## Li₂CdSn [F-43m], electrons as charge carriers
HSE06 with spin–orbit coupling results
thermopower at 900 K for a doping level of 1e+18 cm⁻³: 31 μV K⁻¹
thermopower at 900 K for a doping level of 1e+19 cm⁻³: 28 μV K⁻¹
thermopower at 900 K for a doping level of 1e+20 cm⁻³: -2 μV K⁻¹
thermopower at 900 K for a doping level of 1e+21 cm⁻³: -124 μV K⁻¹

## Mg₂Rh₅GaB₂ [P4/mbm], holes
r2SCAN with spin–orbit coupling results
remark: The undoped crystal's own electrons and holes change the coefficient by 10 μV/K or more up to 10²¹ per cm³ at 300 K, up to 10²¹ at 600 K and up to 10²¹ at 900 K, and the second set's often at heavier doping and lower temperature too. Those values hang on the overlap, and on giving electrons and holes the same relaxation time. r2SCAN can close a real gap
thermopower at 900 K for a doping level of 1e+18 cm⁻³: 25 μV K⁻¹
thermopower at 900 K for a doping level of 1e+19 cm⁻³: 25 μV K⁻¹
thermopower at 900 K for a doping level of 1e+20 cm⁻³: 25 μV K⁻¹
thermopower at 900 K for a doping level of 1e+21 cm⁻³: 22 μV K⁻¹

## strontium zinc niobate [P-3m1], electrons as charge carriers
r2SCAN with spin–orbit coupling results
thermopower at 900 K for a doping level of 1e+18 cm⁻³: -748 μV K⁻¹
thermopower at 900 K for a doping level of 1e+19 cm⁻³: -550 μV K⁻¹
thermopower at 900 K for a doping level of 1e+20 cm⁻³: -358 μV K⁻¹
thermopower at 900 K for a doping level of 1e+21 cm⁻³: -191 μV K⁻¹

## Cu2ZnSnS4 [Pmn21], electrons
r2SCAN with spin–orbit coupling results
remark: The undoped crystal's own electrons and holes change the coefficient by 10 μV/K or more up to 10¹⁸ per cm³ at 600 K and up to 10¹⁹ at 900 K, and the second set's often at heavier doping and lower temperature too. Those values hang on the gap, and on giving electrons and holes the same relaxation time. r2SCAN usually makes a gap too narrow. HSE06 gives these bands a gap of 1.22 eV
thermopower at 900 K for a doping level of 1e+18 cm⁻³: -186 μV K⁻¹
thermopower at 900 K for a doping level of 1e+19 cm⁻³: -203 μV K⁻¹
thermopower at 900 K for a doping level of 1e+20 cm⁻³: -113 μV K⁻¹

## HP-bismuth sesquioxide, electrons as charge carriers
r2SCAN with spin–orbit coupling results
thermopower at 900 K for a doping level of 1e+18 cm⁻³: -526 μV K⁻¹
thermopower at 900 K for a doping level of 1e+19 cm⁻³: -331 μV K⁻¹
thermopower at 900 K for a doping level of 1e+20 cm⁻³: -163 μV K⁻¹
thermopower at 900 K for a doping level of 1e+21 cm⁻³: -87 μV K⁻¹

## SrCaZnSbP [Cmc2₁], holes
HSE06 with spin–orbit coupling results
thermopower at 900 K for a doping level of 1e+18 cm⁻³: 283 μV K⁻¹
thermopower at 900 K for a doping level of 1e+19 cm⁻³: 292 μV K⁻¹
thermopower at 900 K for a doping level of 1e+20 cm⁻³: 131 μV K⁻¹

## Ag₂GeTe₃ [Cmc2₁], electrons as charge carriers
r2SCAN with spin–orbit coupling results
remark: The undoped crystal's own electrons and holes change the coefficient by 10 μV/K or more up to 10¹⁹ per cm³ at 600 K and up to 10²⁰ at 900 K, and the second set's often at heavier doping and lower temperature too. Those values hang on the gap, and on giving electrons and holes the same relaxation time. r2SCAN usually makes a gap too narrow. HSE06 gives these bands a gap of 0.44 eV
thermopower at 900 K for a doping level of 1e+18 cm⁻³: -9 μV K⁻¹
thermopower at 900 K for a doping level of 1e+19 cm⁻³: -46 μV K⁻¹
thermopower at 900 K for a doping level of 1e+20 cm⁻³: -200 μV K⁻¹
thermopower at 900 K for a doping level of 1e+21 cm⁻³: -107 μV K⁻¹

## zinc hexafluoroarsenate [P-1], holes
r2SCAN with spin–orbit coupling results
remark: The holes are so heavy that they may hop rather than move in bands, which the calculation assumes
thermopower at 900 K for a doping level of 1e+18 cm⁻³: 894 μV K⁻¹
thermopower at 900 K for a doping level of 1e+19 cm⁻³: 696 μV K⁻¹
thermopower at 900 K for a doping level of 1e+20 cm⁻³: 497 μV K⁻¹
thermopower at 900 K for a doping level of 1e+21 cm⁻³: 299 μV K⁻¹

## MgZnSe₂ [Pmn2₁], holes
r2SCAN with spin–orbit coupling results
thermopower at 900 K for a doping level of 1e+18 cm⁻³: 708 μV K⁻¹
thermopower at 900 K for a doping level of 1e+19 cm⁻³: 510 μV K⁻¹
thermopower at 900 K for a doping level of 1e+20 cm⁻³: 316 μV K⁻¹
thermopower at 900 K for a doping level of 1e+21 cm⁻³: 144 μV K⁻¹

## palladium(IV) fluoride [Fdd2], holes
HSE06 with spin–orbit coupling results
remark: The holes are so heavy that they may hop rather than move in bands, which the calculation assumes
thermopower at 900 K for a doping level of 1e+18 cm⁻³: 879 μV K⁻¹
thermopower at 900 K for a doping level of 1e+19 cm⁻³: 681 μV K⁻¹
thermopower at 900 K for a doping level of 1e+20 cm⁻³: 482 μV K⁻¹
thermopower at 900 K for a doping level of 1e+21 cm⁻³: 284 μV K⁻¹

## monazite-type calcium selenate, holes
r2SCAN with spin–orbit coupling results
remark: The holes are so heavy that they may hop rather than move in bands, which the calculation assumes
thermopower at 900 K for a doping level of 1e+18 cm⁻³: 862 μV K⁻¹
thermopower at 900 K for a doping level of 1e+19 cm⁻³: 664 μV K⁻¹
thermopower at 900 K for a doping level of 1e+20 cm⁻³: 466 μV K⁻¹
thermopower at 900 K for a doping level of 1e+21 cm⁻³: 268 μV K⁻¹

## SmAsO4 [I41/amd], electrons
HSE results
thermopower at 900 K for a doping level of 1e+18 cm⁻³: -537 μV K⁻¹
thermopower at 900 K for a doping level of 1e+19 cm⁻³: -341 μV K⁻¹
thermopower at 900 K for a doping level of 1e+20 cm⁻³: -160 μV K⁻¹

## Ca₂Mg₅Si₈O₂₂F₂ [C2/m], electrons as charge carriers
r2SCAN with spin–orbit coupling results
thermopower at 900 K for a doping level of 1e+18 cm⁻³: -542 μV K⁻¹
thermopower at 900 K for a doping level of 1e+19 cm⁻³: -346 μV K⁻¹
thermopower at 900 K for a doping level of 1e+20 cm⁻³: -163 μV K⁻¹

## LiGaRh₄O₈ [F-43m], electrons as charge carriers
HSE06 with spin–orbit coupling results
thermopower at 900 K for a doping level of 1e+18 cm⁻³: -660 μV K⁻¹
thermopower at 900 K for a doping level of 1e+19 cm⁻³: -462 μV K⁻¹
thermopower at 900 K for a doping level of 1e+20 cm⁻³: -268 μV K⁻¹
thermopower at 900 K for a doping level of 1e+21 cm⁻³: -104 μV K⁻¹

## CaAg6F8 [R-3], holes
r2SCAN with spin–orbit coupling results
remark: The undoped crystal's own electrons and holes change the coefficient by 10 μV/K or more up to 10¹⁸ per cm³ at 600 K and up to 10¹⁹ at 900 K, and the second set's often at heavier doping and lower temperature too. Those values, of which some even have their sign reversed, hang on the gap, and on giving electrons and holes the same relaxation time. r2SCAN usually makes a gap too narrow. HSE06 gives these bands a gap of 2.36 eV; The holes are so heavy that they may hop rather than move in bands, which the calculation assumes
thermopower at 900 K for a doping level of 1e+18 cm⁻³: -600 μV K⁻¹
thermopower at 900 K for a doping level of 1e+19 cm⁻³: 100 μV K⁻¹
thermopower at 900 K for a doping level of 1e+20 cm⁻³: 468 μV K⁻¹
thermopower at 900 K for a doping level of 1e+21 cm⁻³: 279 μV K⁻¹

## Mg2CdZnS4 [I-42m], electrons
r2SCAN with spin–orbit coupling results
thermopower at 900 K for a doping level of 1e+18 cm⁻³: -455 μV K⁻¹
thermopower at 900 K for a doping level of 1e+19 cm⁻³: -262 μV K⁻¹
thermopower at 900 K for a doping level of 1e+20 cm⁻³: -101 μV K⁻¹

## pre-perovskite PbTiO3 [I4/m], holes
r2SCAN with spin–orbit coupling results
thermopower at 900 K for a doping level of 1e+18 cm⁻³: 782 μV K⁻¹
thermopower at 900 K for a doping level of 1e+19 cm⁻³: 584 μV K⁻¹
thermopower at 900 K for a doping level of 1e+20 cm⁻³: 389 μV K⁻¹
thermopower at 900 K for a doping level of 1e+21 cm⁻³: 208 μV K⁻¹

## AgMg2F5 [Cmcm], electrons
HSE06 with spin–orbit coupling results
thermopower at 900 K for a doping level of 1e+18 cm⁻³: -567 μV K⁻¹
thermopower at 900 K for a doping level of 1e+19 cm⁻³: -370 μV K⁻¹
thermopower at 900 K for a doping level of 1e+20 cm⁻³: -183 μV K⁻¹

## BaBi2Ta2O9 [I4/mmm], electrons
r2SCAN with spin–orbit coupling results
thermopower at 900 K for a doping level of 1e+18 cm⁻³: -673 μV K⁻¹
thermopower at 900 K for a doping level of 1e+19 cm⁻³: -475 μV K⁻¹
thermopower at 900 K for a doping level of 1e+20 cm⁻³: -278 μV K⁻¹
thermopower at 900 K for a doping level of 1e+21 cm⁻³: -99 μV K⁻¹

## pyrite-type GeN₂ [Pa-3], electrons as charge carriers
HSE06 with spin–orbit coupling results
thermopower at 900 K for a doping level of 1e+18 cm⁻³: -739 μV K⁻¹
thermopower at 900 K for a doping level of 1e+19 cm⁻³: -541 μV K⁻¹
thermopower at 900 K for a doping level of 1e+20 cm⁻³: -344 μV K⁻¹
thermopower at 900 K for a doping level of 1e+21 cm⁻³: -163 μV K⁻¹

## Sb₃O₄F [P2₁/c], electrons as charge carriers
HSE06 with spin–orbit coupling results
thermopower at 900 K for a doping level of 1e+18 cm⁻³: -715 μV K⁻¹
thermopower at 900 K for a doping level of 1e+19 cm⁻³: -517 μV K⁻¹
thermopower at 900 K for a doping level of 1e+20 cm⁻³: -321 μV K⁻¹
thermopower at 900 K for a doping level of 1e+21 cm⁻³: -145 μV K⁻¹

## strontium indium oxide [Pnma], electrons as charge carriers
HSE06 with spin–orbit coupling results
thermopower at 900 K for a doping level of 1e+18 cm⁻³: -471 μV K⁻¹
thermopower at 900 K for a doping level of 1e+19 cm⁻³: -277 μV K⁻¹
thermopower at 900 K for a doping level of 1e+20 cm⁻³: -110 μV K⁻¹

## ZrMo2O8 [C2/c], holes
r2SCAN with spin–orbit coupling results
thermopower at 900 K for a doping level of 1e+18 cm⁻³: 845 μV K⁻¹
thermopower at 900 K for a doping level of 1e+19 cm⁻³: 646 μV K⁻¹
thermopower at 900 K for a doping level of 1e+20 cm⁻³: 448 μV K⁻¹
thermopower at 900 K for a doping level of 1e+21 cm⁻³: 251 μV K⁻¹

## Mg3In2S6 [R3], holes
HSE06 with spin–orbit coupling results
thermopower at 900 K for a doping level of 1e+18 cm⁻³: 731 μV K⁻¹
thermopower at 900 K for a doping level of 1e+19 cm⁻³: 533 μV K⁻¹
thermopower at 900 K for a doping level of 1e+20 cm⁻³: 335 μV K⁻¹
thermopower at 900 K for a doping level of 1e+21 cm⁻³: 139 μV K⁻¹

## diantimony trisulfide [P2₁/m], electrons as charge carriers
HSE06 with spin–orbit coupling results
thermopower at 900 K for a doping level of 1e+18 cm⁻³: -646 μV K⁻¹
thermopower at 900 K for a doping level of 1e+19 cm⁻³: -449 μV K⁻¹
thermopower at 900 K for a doping level of 1e+20 cm⁻³: -256 μV K⁻¹
thermopower at 900 K for a doping level of 1e+21 cm⁻³: -98 μV K⁻¹

## Ag₂ZnSnTe₃S [Cm], electrons as charge carriers
r2SCAN with spin–orbit coupling results
remark: The undoped crystal's own electrons and holes change the coefficient by 10 μV/K or more up to 10¹⁸ per cm³ at 300 K, up to 10¹⁹ at 600 K and up to 10²⁰ at 900 K, and the second set's often at heavier doping and lower temperature too. Those values hang on the gap, and on giving electrons and holes the same relaxation time. r2SCAN usually makes a gap too narrow. HSE06 gives these bands a gap of 0.39 eV
thermopower at 900 K for a doping level of 1e+18 cm⁻³: -35 μV K⁻¹
thermopower at 900 K for a doping level of 1e+19 cm⁻³: -58 μV K⁻¹
thermopower at 900 K for a doping level of 1e+20 cm⁻³: -138 μV K⁻¹

## LiLa4AuO8 [Cmmm], holes
r2SCAN with spin–orbit coupling results
thermopower at 900 K for a doping level of 1e+18 cm⁻³: 806 μV K⁻¹
thermopower at 900 K for a doping level of 1e+19 cm⁻³: 607 μV K⁻¹
thermopower at 900 K for a doping level of 1e+20 cm⁻³: 409 μV K⁻¹
thermopower at 900 K for a doping level of 1e+21 cm⁻³: 212 μV K⁻¹

## thallium(I) metaphosphate [P2₁/c], electrons as charge carriers
HSE06 with spin–orbit coupling results
thermopower at 900 K for a doping level of 1e+18 cm⁻³: -620 μV K⁻¹
thermopower at 900 K for a doping level of 1e+19 cm⁻³: -422 μV K⁻¹
thermopower at 900 K for a doping level of 1e+20 cm⁻³: -227 μV K⁻¹
thermopower at 900 K for a doping level of 1e+21 cm⁻³: -69 μV K⁻¹

## K₂NaInAs₂ [Ibam], electrons as charge carriers
HSE06 with spin–orbit coupling results
thermopower at 900 K for a doping level of 1e+18 cm⁻³: -407 μV K⁻¹
thermopower at 900 K for a doping level of 1e+19 cm⁻³: -221 μV K⁻¹
thermopower at 900 K for a doping level of 1e+20 cm⁻³: -111 μV K⁻¹

## α-neodymium metaborate, holes
r2SCAN with spin–orbit coupling results
thermopower at 900 K for a doping level of 1e+18 cm⁻³: 798 μV K⁻¹
thermopower at 900 K for a doping level of 1e+19 cm⁻³: 599 μV K⁻¹
thermopower at 900 K for a doping level of 1e+20 cm⁻³: 401 μV K⁻¹
thermopower at 900 K for a doping level of 1e+21 cm⁻³: 206 μV K⁻¹

## BaCaMgP₂ [Cmc2₁], holes
r2SCAN with spin–orbit coupling results
remark: The undoped crystal's own electrons and holes change the coefficient by 10 μV/K or more up to 10¹⁸ per cm³ at 900 K, and the second set's often at heavier doping and lower temperature too. Those values hang on the gap, and on giving electrons and holes the same relaxation time. r2SCAN usually makes a gap too narrow. HSE06 gives these bands a gap of 1.38 eV
thermopower at 900 K for a doping level of 1e+18 cm⁻³: 609 μV K⁻¹
thermopower at 900 K for a doping level of 1e+19 cm⁻³: 430 μV K⁻¹
thermopower at 900 K for a doping level of 1e+20 cm⁻³: 243 μV K⁻¹
thermopower at 900 K for a doping level of 1e+21 cm⁻³: 100 μV K⁻¹

## K₄PbO₄ [P-1], holes
r2SCAN with spin–orbit coupling results
remark: The holes are so heavy that they may hop rather than move in bands, which the calculation assumes
thermopower at 900 K for a doping level of 1e+18 cm⁻³: 918 μV K⁻¹
thermopower at 900 K for a doping level of 1e+19 cm⁻³: 719 μV K⁻¹
thermopower at 900 K for a doping level of 1e+20 cm⁻³: 521 μV K⁻¹
thermopower at 900 K for a doping level of 1e+21 cm⁻³: 323 μV K⁻¹